First-principles data

Calculations on Gd2B [R-3m] with HSE yield a formation energy of 0.1 eV/atom.